{"formula": "hexagonal ReS8Ti3", "sg": "P-6m2, hexagonal", "xc": "WC", "net moment [μB/formula unit]": 0.00}
{"formula": "Ce2AgAuSn2", "sg": "P3m1", "xc": "PBEsol+SOC", "remark": "another spin order may be lower", "magnetic moment [μB/formula unit]": 1.89}
{"formula": "rhombohedral Li2PPt3", "sg": "R-3m, rhombohedral", "xc": "DFT-r2SCAN", "net magnetic moment [μB per formula unit]": 0.00}
{"formula": "monoclinic Al2IrSi2", "sg": "C2/m, monoclinic", "xc": "DFT-PBEsol", "magnetic moment [μB/formula unit]": 0.00}
{"formula": "Eu2BiSb2", "sg": "Immm", "xc": "DFT-r2SCAN", "remark": "another spin order may be lower", "total spin moment per formula unit [μB]": 13.65}
{"formula": "tetragonal Ag4ScTi", "sg": "P4/mmm, tetragonal", "xc": "DFT-HSE06", "remark": "other calculations of this phase find no net moment", "magnetic moment per formula unit [μB]": 0.96}
{"formula": "rhombohedral NaO14S2V3", "sg": "R32, rhombohedral", "xc": "DFT-r2SCAN", "total magnetic moment [μB per formula unit]": 0.00}
{"formula": "Tl2HgAuCl6", "sg": "C2/m", "xc": "r²SCAN+rVV10", "net magnetic moment [μB per formula unit]": 0.00}
{"formula": "tetragonal CsS4TaTl2", "sg": "P-42c, tetragonal", "xc": "DFT-r2SCAN", "total spin moment [μB per formula unit]": 0.00}
{"formula": "orthorhombic PdSbSr", "sg": "Pnma, orthorhombic", "xc": "r²SCAN+rVV10", "net moment [μB/formula unit]": 0.00}
{"formula": "trigonal Cu2Ni3Ru", "sg": "P3m1, trigonal", "xc": "DFT-r2SCAN", "remark": "another spin order may be lower", "total magnetic moment per formula unit [μB]": 2.21}
{"formula": "tetragonal Mn3Ni2", "sg": "P4/mmm, tetragonal", "xc": "DFT-r2SCAN", "magnetic moment per formula unit [μB]": 13.19}
{"formula": "rhombohedral Au3Ge3Li10Te2", "sg": "R3m, rhombohedral", "xc": "DFT-r2SCAN", "remark": "the magnetic order is undecided", "net magnetic moment [μB per formula unit]": 0.00}
{"formula": "monoclinic CuFe4LiO8", "sg": "C2/m, monoclinic", "xc": "DFT-r2SCAN", "magnetic moment [μB per formula unit]": 1.90}
{"formula": "RbNdS2", "sg": "P63mc", "xc": "DFT-r2SCAN", "remark": "4f moments left out", "net magnetic moment [μB per formula unit]": 0.00}
{"formula": "CaAg3Al2", "sg": "P6/mmm", "xc": "DFT-r2SCAN", "magnetic moment [μB/formula unit]": 0.00}